CaMg3GeN4 in Cm, antisite magnesium on the calcium sublattice (Mg_Ca), in equilibrium with the phases into which the crystal would decompose / r2SCAN with HSE06 band edges / formation energy with Fermi level in mid gap 1.15 eV